We ran r²SCAN on ZnIrBa in P6$_3$/mmc and found that its total magnetization is 0.00 μB per formula unit.